Calculated properties

At the r2SCAN level, CaZnGe2O6 (space group C2/c) (at 600 K) shows a phonon frequency below which 50% of the heat is carried for a grain size of 100 nm of 65 cm^-1 and a phonon frequency below which 90% of the heat is carried for a grain size of 100 nm of 204 cm^-1. At the r²SCAN with spin–orbit coupling level, MgFePt6 (space group P4/mmm) shows an upper bound on (BH)_max of 43 kJ/m³ and a spin magnetization μ₀M of 0.47 T. According to r2SCAN, NbIr2Zn (space group I4/mmm) has a wavelength of the reflectance dip of 500 nm and a reflectivity at the dip wavelength of 52 %. According to r2SCAN, Mg3Zn2Ga3 (space group Cmcm) has a Drude plasma energy ħΩ_p of 5.81 eV, an rms Fermi velocity ⟨v_F²⟩^(1/2) of 8.92 ×10⁵ m/s, a resistivity–mean free path product (ρλ) of 13.9 ×10⁻¹⁶ Ω m², a minimum plasma frequency of 4.82 eV, a maximum Drude plasma frequency of 6.29 eV and a ρ × λ (best axis) of 11.6 ×10⁻¹⁶ Ω m². At the r²SCAN+rVV10 level, 4H-NbSe2 shows an energy barrier for interlayer sliding of 1.62 meV/Å² and an interlayer slip barrier (harder-to-shear interface if there are two) of 1.91 meV/Å². At the r2SCAN level, PdSnGe (space group C2/m) shows an enthalpy of formation of -0.27 eV/atom. At the r²SCAN+rVV10 level, C16H16BLiO20 (space group I-4) shows an E above hull of 187 meV/atom, a cohesive energy of the solid of 5.05 eV/atom and a density ρ of 1.70 g/cm³. According to r2SCAN, Sr6Pd5 (space group Immm) has an ε2 at 0.5 eV excluding the intraband (Drude) term of 53, an ε2 at 0.75 eV excluding the intraband (Drude) term of 48, an ε2 at 1 eV excluding the intraband (Drude) term of 26, an ε2 at 1.25 eV excluding the intraband (Drude) term of 25, an ε2 at 1.5 eV excluding the intraband (Drude) term of 23 and an ε2 at 2 eV excluding the intraband (Drude) term of 12. At the r2SCAN level, Zr2ZnAl3 (space group P63/mmc) shows a N(EF) of 0.50 per eV per atom. According to HSE06 with spin–orbit coupling, holes in K2CuCl3 (space group Pnma) has a Seebeck coefficient S at T = 900 K and doping concentration 1e+18 cm⁻³ of 846 μV K⁻¹, a Seebeck coefficient S at T = 900 K and doping concentration 1e+19 cm⁻³ of 648 μV K⁻¹, a Seebeck coefficient S at T = 900 K and doping concentration 1e+20 cm⁻³ of 450 μV K⁻¹ and a Seebeck coefficient S at T = 900 K and doping concentration 1e+21 cm⁻³ of 253 μV K⁻¹. According to r2SCAN, AgIn3P2Se2 (space group P-4m2) has a Fröhlich α for holes of 0.41 and an electron polaron coupling constant α of 0.15. According to r²SCAN+rVV10 shifted to the HSE06 gap, TlS3Br (space group P-1) has a computed offset of the absorption onset above the band gap of 0.34 eV, a threshold energy for direct absorption of 10 per micrometer of 3.25 eV, an optical absorption coefficient for vertical transitions at a wavelength of 589 nm of 0.00 per μm and an ideal solar conversion efficiency of a 0.5 micron thick PV cell without phonon-assisted absorption of 8.1 %. According to r2SCAN, Ba6ZnRu2O12 (space group C2/m) has a me* (DOS) of 17 m0, a Nc at 300 K of 1.8e+21 per cm³, a spacing of the two lowest conduction bands in the spin channel of the CBM of 0.01 eV, a hole effective mass mp* of 5.4 m0, a hole DOS effective mass of 5.9 m0 and an effective density of states in the valence band at 300 K of 3.6e+20 per cm³. At the r²SCAN+rVV10 level, Hf2S(0001)/ZrH2(101) shows a W_sep of 3.37 J/m², a shortest interatomic distance across the interface of 2.07 angstrom and a contact potential difference Φ(Hf2S) − Φ(ZrH2) of 0.628 eV. According to r²SCAN with HSE06 band edges, antisite tellurium on the sulfur sublattice in Zn3TeS2 (space group Cc) (site 4a at 0.4 0.26 0.64, in the growth that favours it most) has a formation energy at the VBM for charge state +2 of 0.63 eV, a formation energy at the VBM for charge state +1 of 0.21 eV and a formation energy at the VBM for charge state 0 of 0.10 eV. According to r2SCAN, Ca2InO3F (space group P4/nmm) has an average electron effective mass of 0.41 m0. At the r²SCAN with HSE06 band edges level, a carbon-for-oxygen substitution in hexagonal perovskite Ba5Ta4O15 (site 3e at 0.5 0 0, in the growth that favours it most) (remark: further charges may be stable) shows a formation energy with the Fermi level at midgap of 3.93 eV. According to r2SCAN, Sr2EuRhO6 (space group P21/c) has a magnetization M of 0.40 μB/atom. According to DD-RSH-CAM, interstitial H in GaPoBr (space group P21/c) has a (+/-) level relative to the valence band maximum of 1.46 eV and a (+/-) level's depth below the conduction band minimum of 1.18 eV. According to r2SCAN, orthorhombic MnFeP (space group Pnma) has an enthalpy of formation of -0.50 eV/atom. According to r²SCAN and HSE06, Gd2Ge2O7 (space group Fd-3m) has a wavenumber of the most intense infrared band of 378 cm^-1, an infrared intensity IIR of the strongest IR-active phonon of 5938 km/mol, a total intensity of the IR-active modes of 9368 km/mol and an ωLO,max of 688 cm^-1. According to r²SCAN with spin–orbit coupling, BaSr3Si2 (space group Pmc21) (remark: The undoped crystal's own electrons and holes change the coefficient by 10 μV/K or more up to 10¹⁹ per cm³ at 600 K and up to 10²⁰ at 900 K, and the second set's often at heavier doping and lower temperature too. Those values, of which some even have their sign reversed, hang on the gap, and on giving electrons and holes the same relaxation time. r2SCAN usually makes a gap too narrow. HSE06 gives these bands a gap of 0.56 eV) has an undoped c-axis Seebeck coefficient at 300 K of -318 μV K⁻¹, an undoped c-axis Seebeck coefficient at 600 K of -159 μV K⁻¹ and an undoped c-axis Seebeck coefficient at 900 K of -140 μV K⁻¹. At the r²SCAN+rVV10 with HSE06 band edges level, hydrogen in an interstitial position in MgZnTeSe (space group R3m) (in the growth that favours it most) shows a formation energy with the Fermi level at midgap of 1.72 eV. According to r2SCAN, KAmO3 (space group Pm-3m) has an E above hull of 3 meV/atom, a cohesive energy of the solid of 4.76 eV/atom, a density ρ of 7.22 g/cm³ and a ΔHf (incl. SOC) of -2.549 eV/atom. At the HSE06 level, SnPt2MoTe8 (space group P2/m) shows a mean density of states in a window of roughly ±0.4 eV centred on EF of 0.299 states/eV per atom. According to HSE06, a defect pair of a magnesium-for-scandium substitution and hydrogen in an interstitial position in C-type Sc2O3 has a (+/0) level relative to the valence band maximum of 0.40 eV, a (+/0) level's depth below the conduction band minimum of 5.29 eV, a (0/2-) level relative to the valence band maximum of 4.17 eV and a (0/2-) level's depth below the conduction band minimum of 1.53 eV. According to PBEsol, an YSc2CuAl3Ge2(110) slab (space group Amm2) (7.6 Å film) has a workfunction of 3.69 eV. At the r2SCAN level, ZrIrGa4 (space group Cmcm) shows a Ga 4p electron count per atom (filled states) of 2.1 and a centre of gravity of the occupied Ga 4p states with respect to the Fermi energy of -4.11 eV. According to r2SCAN, La2TiRh4As3 (space group P-4m2) has an intensity reflection coefficient at 450 nm of 45 %, an intensity reflection coefficient at 550 nm of 46 %, an intensity reflection coefficient at 633 nm of 47 % and an intensity reflection coefficient at 650 nm of 47 %. According to r2SCAN, Sc2Ti2O5S2 (space group I4/mmm) has an abs(CQ) for Ti of 19.5 MHz, a highest Ti NQR frequency of 4.18 MHz, a zz component of the S electric-field-gradient tensor in its principal axis system of -0.48 ×10²¹ V/m², a ηQ(S) of 0.00, an abs(CQ) for S of 0.806 MHz and a highest S NQR frequency of 0.403 MHz. According to r2SCAN, NiPtSn (space group P21/m) has a ρλ along the worst axis of 13.9 ×10⁻¹⁶ Ω m² and a charge-current spin polarization Pj of 14 %. At the MN15-L level, a manganese-for-silicon substitution (site 2 of 4) in 8H-SiC (12.5% Mn) shows a total spin moment per cell of 3 Bohr magnetons and a largest on-site spin moment of 3.551 Bohr magnetons.